First-principles data

[HSE06] LiBeSb (F-43m): calculated smallest direct gap = 2.62 eV
[HSE06] AcOCl (P4/nmm): calculated smallest direct gap = 5.75 eV
[HSE06] Ba2AuN (P-3m1): calculated smallest direct gap = 0.91 eV
[r2SCAN] Ag2TaSbO6 (R-3): calculated smallest direct gap = 2.63 eV
[HSE06] LaThN2Br (C2/m): calculated smallest direct gap = 2.51 eV
[r2SCAN+D4] TCCA (Cmcm): calculated smallest direct gap = 3.53 eV
[HSE06] Na2(NO2)(NO3) (P1): calculated smallest direct gap = 4.56 eV
[PBE] SrMg(SO4)2 (C2/m): calculated smallest direct gap = 5.53 eV